formula & symmetry & method & adsorption energy of whole N2 in r2SCAN [eV] \\
\hline
cubic ZrRu$_{6}$AlC$_{2}$ (100) & Fm$\bar{3}$m, cubic & r²SCAN & -1.67 \\